Computed values

BaRh (space group Cmcm) was studied in r²SCAN, where its net spin moment equals 0.00 μ_B/atom.
Within r²SCAN, La$_2$Hg$_2$Cd$_{12}$Zn$_3$ (space group C2/m, monoclinic) is found to have a net spin moment of 0.00 μ_B/atom.
Within GGA-PBEsol, Y$_2$MnFeO$_6$ (space group P$\bar{6}$m2, hexagonal) (remark: not the ground state) is found to have a net spin moment of 0.82 μ_B/atom.
Within r²SCAN, Sc$_2$PdSi (space group Pmmn, orthorhombic) is found to have a net spin moment of 0.00 μ_B/atom.
Within r2SCAN+rVV10, NaLiTe (space group P6$_3$mc, hexagonal) is found to have a net spin moment of 0.00 μ_B/atom.
Ta$_3$WS$_8$ (space group P6$_3$/mmc, hexagonal) was studied in r²SCAN, where its net spin moment equals 0.00 μ_B/atom.
Within r²SCAN, CaPt$_3$O$_6$ (space group Cmmm, orthorhombic) is found to have a net spin moment of 0.00 μ_B/atom.
Within LDA, Ag2PdCl6 (space group R-3) is found to have a net spin moment of 0.00 μ_B/atom.
LiPtAuZn (space group I4/mmm, tetragonal) was studied in r2SCAN+rVV10, where its net spin moment equals 0.00 μ_B/atom.
Re$_2$BeSi$_3$ (space group C222, orthorhombic) was studied in r²SCAN, where its net spin moment equals 0.00 μ_B/atom.
Ba3TaCuAs4 (space group P212121) was studied in HSE06, where its net spin moment equals 0.00 μ_B/atom.
Within r²SCAN, FeCo$_2$Si$_2$ (space group C2/m, monoclinic) is found to have a net spin moment of 0.80 μ_B/atom.